DFT results

V2SiMoC4 (P3m1), -1.5% biaxial strain in the (0001) plane, other dimensions held / DFT-r2SCAN / lowest optical phonon frequency at Γ (imaginary shown as negative): 76.05 cm⁻¹
ordered Sn0.125Ge0.75Si0.125 (P3m1) / GFN1-xTB (tight binding) / lowest optical phonon frequency at Γ (imaginary shown as negative): 31.77 cm⁻¹
HgCd2STe2 (Imm2) / DFT-PBEsol / lowest optical phonon frequency at Γ (imaginary shown as negative): 21.20 cm⁻¹
PbCsCO3F (P-6m2), +0.5% biaxial strain in the (0001) plane / PBEsol+SOC / lowest optical phonon frequency at Γ (imaginary shown as negative): -74.81 cm⁻¹
GaInCdSe2Te2 (C2) / DFT-PBEsol / lowest optical phonon frequency at Γ (imaginary shown as negative): 48.08 cm⁻¹
V2WTiGe2 (P4mm) / DFT-r2SCAN / lowest optical phonon frequency at Γ (imaginary shown as negative): 95.80 cm⁻¹
Ge2MnSe4 (R-3m), at 3 GPa / r2SCAN+rVV10 / lowest optical phonon frequency at Γ (imaginary shown as negative): 45.52 cm⁻¹
AlAu6Ta (P4/mmm) / DFT-PBEsol / lowest optical phonon frequency at Γ (imaginary shown as negative): -50.41 cm⁻¹
InAuPd2 (P4/mmm) / DFT-PBEsol / lowest optical phonon frequency at Γ (imaginary shown as negative): 100.6 cm⁻¹ / ab-plane electron-phonon resistivity at room temperature: 10.55 μΩ-cm / phonon-limited resistivity along the c axis at room temperature: 7.109 μΩ-cm / electron-phonon interaction constant lambda: 0.119 / mean free path of electrons at room temperature: 27.76 nm
anatase-type zirconium dioxide, -1.2% biaxial strain in the (110) plane / DFT-PBEsol / lowest optical phonon frequency at Γ (imaginary shown as negative): 112.2 cm⁻¹ / Tr(κL)/3 at room temperature: 13.65 W/m·K / basal-plane (⊥ c) lattice thermal conductivity at room temperature: 16.51 W/m·K / κL along the c axis at room temperature: 7.927 W/m·K / orientation-averaged phonon thermal conductivity at room temperature for isotopically pure material: 13.79 W/m·K; vs lab value: unstrained ZrO2 (phase not stated): thermal conductivity = 2.1 W/(m K) (ceramic, 298 K), thermal conductivity = 2 W/(m K) (ceramic, stabilised), thermal conductivity = 2 W/(m K) (273 to 1473 K)
NiCoScHf (Amm2) / DFT-PBEsol / lowest optical phonon frequency at Γ (imaginary shown as negative): 126.6 cm⁻¹
ordered Mg0.25Zn0.75Te0.25Se0.75 (Pm) / PET-MAD-S 1.6 (machine-learned potential) / lowest optical phonon frequency at Γ (imaginary shown as negative): 54.04 cm⁻¹